Calculated properties

Task: estimate the PET-MAD-S 1.6 (machine-learned potential) result for C₅Si (P-3m1).
Answer: conventional cell volume 85.93 Å³ and number of atoms in the cell 12

Task: estimate the PBEsol result for Mg4Au2Sn (R-3m).
Answer: unit-cell volume (hexagonal axes) 431.9 Å³ and number of atoms in the cell 21